[r2SCAN+SOC] orthorhombic Sr2BN2Cl (Pnma, #62): hole-band spin splitting = 0.00 meV, coefficient α of the SOC-induced valence-band spin splitting = 0.00 eV Å, conduction-band spin splitting Δ_c = 0.00 meV, coefficient α of the linear-in-k spin splitting in the conduction band = 0.00 eV Å
[r2SCAN+SOC] orthorhombic ScNbPd2Sn2 (Pmn21, #31): hole-band spin splitting = 0.00 meV, coefficient α of the SOC-induced valence-band spin splitting = 0.06 eV Å, conduction-band spin splitting Δ_c = 9 meV, coefficient α of the linear-in-k spin splitting in the conduction band = 0.22 eV Å
[r2SCAN+SOC] CsRb3Cu2P2 (Pm): hole-band spin splitting = 0.00 meV, conduction-band spin splitting Δ_c = 0.00 meV
[r2SCAN+SOC] Na2CaCdSb2 (Pmc21): hole-band spin splitting = 42 meV, coefficient α of the SOC-induced valence-band spin splitting = 1.0 eV Å, conduction-band spin splitting Δ_c = 0.00 meV, coefficient α of the linear-in-k spin splitting in the conduction band = 0.29 eV Å
[r2SCAN+SOC] triclinic C13H10BrN3O3 (P-1, #2): hole-band spin splitting = 0.00 meV, coefficient α of the SOC-induced valence-band spin splitting = 0.00 eV Å, conduction-band spin splitting Δ_c = 0.00 meV, coefficient α of the linear-in-k spin splitting in the conduction band = 0.00 eV Å
[r2SCAN+SOC] monoclinic Ba2Ce3Se8 (C2/m, #12): hole-band spin splitting = 0.00 meV, coefficient α of the SOC-induced valence-band spin splitting = 0.00 eV Å, conduction-band spin splitting Δ_c = 0.00 meV, coefficient α of the linear-in-k spin splitting in the conduction band = 0.00 eV Å
[r2SCAN+SOC] trigonal K3Sc(BO3)2 (P-3m1, #164): hole-band spin splitting = 0.00 meV, coefficient α of the SOC-induced valence-band spin splitting = 0.00 eV Å, conduction-band spin splitting Δ_c = 0.00 meV, coefficient α of the linear-in-k spin splitting in the conduction band = 0.00 eV Å
[r2SCAN+SOC] monoclinic NaCeAgS3 (P21/m, #11): hole-band spin splitting = 0.00 meV, coefficient α of the SOC-induced valence-band spin splitting = 0.00 eV Å, conduction-band spin splitting Δ_c = 0.00 meV, coefficient α of the linear-in-k spin splitting in the conduction band = 0.00 eV Å